First-principles data

Within DFT-PBEsol, Cd3HgSe2STe in Cm is found to have a unit cell volume of 460.5 Å³, a number of formula units Z of 2 and a volume per atom of 28.78 Å³.